Computed values

Calculations on silver gold indium oxide (AgAu₃In₄O₈) [R3̄m] with r2SCAN yield a unit-cell volume (hexagonal axes, Z = 3) of 708.1 Å³.
With vdW-DF2, we obtain for MgCuP [P4/nmm] a unit-cell volume of 98.15 Å³ and a number of atoms in the cell of 6.
Calculations on SnV4O12 [C2/c] with r2SCAN yield a unit-cell volume (Z = 4) of 820.8 Å³.
Calculations on cesium lead iron oxide (CsPb₂FeO₆) [C2/m] with r²SCAN+rVV10 yield a unit-cell volume of 387.4 Å³ and a number of formula units Z of 2.
With optB88-vdW, we obtain for HfTiS4 [P-3m1] a unit-cell volume of 125.3 Å³ and a number of formula units Z of 1.
Calculations on PrAg₂Zn₃ intermetallic [P6/mmm] with r2SCAN yield a unit-cell volume of 112.7 Å³ and a number of formula units Z of 1.
With PET-OMat-S (machine-learned potential), we obtain for yttrium silver boride (YAg₃B) [Pm3̄m] a unit-cell volume of 90.02 Å³, a number of formula units Z of 1 and a volume per atom of 18.00 Å³.
Calculations on Ge3Si3N8 [Pm] with PBEsol yield a unit-cell volume (14 atoms) of 161.4 Å³.
With r²SCAN0, we obtain for AgSbSiO₅ [Pnna] a unit-cell volume of 849.3 Å³ and a number of atoms in the cell of 64.
With r²SCAN+rVV10, we obtain for AsSe₂ [C2/m] a unit-cell volume of 596.2 Å³, a number of atoms in the cell of 24 and a volume per atom of 24.84 Å³.
With PBEsol0+SOC, we obtain for AlTaO4 [I41md] a unit-cell volume of 242.3 Å³ and a number of formula units Z of 4.
With LDA, we obtain for calcium sulfide (Ca₄S₃) [R3̄m] a unit-cell volume (hexagonal axes) of 517.7 Å³ and a number of formula units Z of 3.
With r2SCAN, we obtain for rubidium cadmium fluoride (RbCd₂F₅) [Immm] a unit-cell volume of 241.6 Å³ and a number of atoms in the cell of 16.
With r2SCAN, we obtain for samarium actinium beryllium oxide (SmAcBe₂O₅) [P2₁/c] a unit-cell volume (36 atoms) of 415.8 Å³.
With PBEsol, we obtain for gold tin antimonide (AuSn₂Sb) [R3̄m] a unit-cell volume (hexagonal axes) of 301.2 Å³ and a number of atoms in the cell of 12.
With PBE, we obtain for magnesium zinc titanium oxide (MgZnTi₂O₆) [R3] a unit-cell volume (hexagonal axes) of 317.8 Å³ and a number of formula units Z of 3.
With r2SCAN, we obtain for Cr [Im3̄m] a unit-cell volume (2 atoms) of 22.65 Å³ and a volume per atom of 11.32 Å³.
With HSE06, we obtain for TaRh₃Co₃Al intermetallic [Amm2] (remark: doubtful: the cell may not be fully relaxed) a unit-cell volume of 202.9 Å³, a number of atoms in the cell of 16 and a volume per atom of 12.68 Å³.
Calculations on gallium vanadium oxide (GaVO₄) [C2/m] with r2SCAN yield a unit-cell volume of 272.9 Å³ and a number of atoms in the cell of 24.
With PBEsol, we obtain for manganese phosphide (MnP) [Pnma] a unit-cell volume of 92.53 Å³, a number of formula units Z of 4 and a volume per atom of 11.57 Å³.
Calculations on NaICl₂ [P6₃/mmc] with PET-MAD-S 1.6 (machine-learned potential) yield a unit-cell volume (8 atoms) of 255.1 Å³.
With r²SCAN+rVV10, we obtain for potassium cobalt oxide (KCoO₂) [P4/nmm] (remark: not the ground state) a unit-cell volume of 112.9 Å³ and a number of atoms in the cell of 8.
With PBEsol, we obtain for TiNbRu₂ intermetallic [P4/mmm] a unit-cell volume of 59.23 Å³, a number of atoms in the cell of 4 and a volume per atom of 14.81 Å³.
Calculations on radium aluminum bromide (RaAl₂Br₆) [R3] with HSE06+D3(BJ) yield a unit-cell volume (hexagonal axes) of 950.3 Å³, a number of formula units Z of 3 and a volume per atom of 35.20 Å³.